Calculated properties

When TaPt4Be3 (P4/mmm) is calculated with r2SCAN meta-GGA, the EFG asymmetry parameter η at the Ta site is 0.00.
We ran r2SCAN meta-GGA on tetragonal Al2Cu2PtNiHf2 (P-4m2, No. 115) and found that its EFG asymmetry parameter η at the Hf site is 0.85, its electric field gradient V_zz at Ni is 0.31 ×10²¹ V/m² and its EFG asymmetry parameter η at the Ni site is 0.00.